Calculated properties

compound; space group; functional; result
TaNb11Si11B; P1; r²SCAN; "unit-cell volume (24 atoms) 360.0 Å³; volume per atom 15.00 Å³"
Cs2NaIrCl6; Fm-3m; vdW-DF3-opt2; "unit-cell volume 1067 Å³; number of formula units Z 4"
ZrNbTa2Si4; Pmmm; PET-OMat-S (machine-learned potential); unit-cell volume (Z = 1) 131.5 Å³
PdPb2; I4/mcm; BEEF-vdW; "unit-cell volume 304.2 Å³; number of formula units Z 4"
BiCrTeO6; P-31c; r2SCAN+U; "unit-cell volume 231.7 Å³; number of atoms in the cell 18"
Au2SnSb; P4/mmm; rMS-RPBEl; "unit-cell volume (4 atoms) 91.33 Å³; volume per atom 22.83 Å³"
SnSi7Ge8; F-43m; GFN1-xTB (tight binding); unit-cell volume (64 atoms) 1511 Å³
V8Sn; I4/mmm; r²SCAN; "unit-cell volume 255.7 Å³; number of atoms in the cell 18"
Ti3CN2; I4/mmm; rev-vdW-DF2; unit-cell volume (12 atoms) 115.8 Å³
ScZrRu2; Fm-3m; r²SCAN; "unit-cell volume (16 atoms) 268.0 Å³; volume per atom 16.75 Å³"
BaCaRhIn2; P4/mmm; r²SCAN; unit-cell volume (Z = 1) 147.1 Å³
WMoSi4; P4/mmm; PBEsol; "unit-cell volume 80.01 Å³; number of atoms in the cell 6; volume per atom 13.33 Å³"
zinc blende cobalt mononitride; -; PET-OMat-S (machine-learned potential); "unit-cell volume (Z = 4) 76.71 Å³; volume per atom 9.588 Å³"
Si3Sn; I4/mmm; optB88-vdW; "unit-cell volume 158.2 Å³; number of atoms in the cell 8"
BaPd6As2; P4/mmm; r²SCAN; "unit-cell volume 171.5 Å³; number of formula units Z 1"
Tl2PdSe2; Pbam; r²SCAN; "unit-cell volume 261.6 Å³; number of formula units Z 2"